Simulation summary

[DFT-r2SCAN] Ba6ON2F3 [C2/m]: fluorine 2p occupation number per atom = 5.7, band center ε_2p − E_F of occupied F states = -7.43 eV
[DFT-r2SCAN] Sc3OsAl3Si2 [P-62m]: scandium 3d occupation number per atom = 1.9, band center ε_3d − E_F of occupied Sc states = -2.18 eV, osmium 5d occupation number per atom = 7.3, band center ε_5d − E_F of occupied Os states = -2.26 eV, aluminum 3p occupation number per atom = 2.3, band center ε_3p − E_F of occupied Al states = -3.74 eV
[DFT-r2SCAN] YTiAl4 [F-43m]: yttrium 4d occupation number per atom = 2.4, band center ε_4d − E_F of occupied Y states = -2.09 eV, titanium 3d occupation number per atom = 2.9, band center ε_3d − E_F of occupied Ti states = -1.11 eV, aluminum 3p occupation number per atom = 2.3, band center ε_3p − E_F of occupied Al states = -3.48 eV
[r2SCAN+rVV10] C6H4MoN6O8Zn2 [I-42m]: oxygen 2p occupation number per atom = 4.6, O 2p-band center vs. VBM (occupied states) = -2.65 eV, nitrogen 2p occupation number per atom = 3.2, N 2p-band center vs. VBM (occupied states) = -5.24 eV, hydrogen 1s occupation number per atom = 0.7, H 1s-band center vs. VBM (occupied states) = -6.27 eV
[DFT-r2SCAN] Ba2Ca3Si4 [C2/m]: barium 5p occupation number per atom = 6.0, band center ε_5p − E_F of occupied Ba states = -13.85 eV, silicon 3p occupation number per atom = 3.8, band center ε_3p − E_F of occupied Si states = -1.98 eV
[DFT-r2SCAN] Ag6InGa2 [P-1]: silver 4d occupation number per atom = 9.8, band center ε_4d − E_F of occupied Ag states = -5.16 eV, indium 5s occupation number per atom = 1.2, band center ε_5s − E_F of occupied In states = -5.84 eV, indium 5p occupation number per atom = 2.3, band center ε_5p − E_F of occupied In states = -3.75 eV
[r2SCAN+rVV10] C14H10ClN3O3S [P-1]: carbon 2p occupation number per atom = 2.7, C 2p-band center vs. VBM (occupied states) = -5.05 eV, hydrogen 1s occupation number per atom = 0.6, H 1s-band center vs. VBM (occupied states) = -6.21 eV, oxygen 2p occupation number per atom = 4.4, O 2p-band center vs. VBM (occupied states) = -3.70 eV
[DFT-r2SCAN] Na2SrMg(PO4)2 [C2/c]: phosphorus 3p occupation number per atom = 1.0, P 3p-band center vs. VBM (occupied states) = -4.79 eV, oxygen 2p occupation number per atom = 5.2, O 2p-band center vs. VBM (occupied states) = -2.48 eV